Computed values

1. LuNbO₄ (I4₁/amd, no. 141): hybrid DFT (HSE06) net moment 0.0 μB/atom
2. Ca₂Fe₄B₄ON (Cmmm, no. 65): DFT (PBEsol) net moment 0.4 μB/atom
3. ZrFeCo₄ (F4̄3m, no. 216): DFT-LDA net moment 1.1 μB/atom
4. Na2UTiSe4 (P2/m): DFT (r2SCAN) net moment 0.5 μB/atom
5. IrWSe₄ (Cm, no. 8): r2SCAN+rVV10 net moment 0.0 μB/atom
6. GeAs2 (Pbam): DFT (r2SCAN) net moment 0.0 μB/atom
7. Ba₂Sr(AsO₄)₂ (R3̄m, no. 166): DFT (r2SCAN) net moment 0.0 μB/atom
8. Tl₃Cu₂PdBr₈ (P3̄m1, no. 164): r2SCAN+rVV10 net moment 0.0 μB/atom
9. Pb₃Fe₂O₄Cl₂ (I4/mmm, no. 139): hybrid DFT (HSE06) net moment 0.7 μB/atom
10. FePdNi₄ (C2/m, no. 12), (100) surface plane, 11.3 Å film: hybrid DFT (HSE06) net moment 1.2 μB/atom
11. NaRa3RuO6 (R-3c): DFT (r2SCAN) net moment 0.0 μB/atom
12. CaFe2Si2 (I4/mmm), +2% uniaxial strain along [100], other dimensions held: hybrid DFT (HSE06) net moment 1.1 μB/atom